Simulation summary

| Formula | Space group | Theory | Result |
|---|---|---|---|
| Fe1 Pt2 Ti1 | I4/mmm, tetragonal | r²SCAN | cell volume V (Z = 2) 115.6 Å³; volume per atom 14.44 Å³ |
| Ag1 Cs4 F5 | I4, tetragonal | r²SCAN | volume of the conventional unit cell (Z = 2) 488.8 Å³; volume per atom 24.44 Å³ |
| C1 Ge2 Pb1 | P-6m2, hexagonal | PW91 | cell volume 178.3 Å³; number of formula units Z 2; volume per atom 22.29 Å³ |
| Cu2 Ge1 Se4 Sr1 | Ama2, orthorhombic | HSE | unit cell volume 772.8 Å³; number of formula units Z 4 |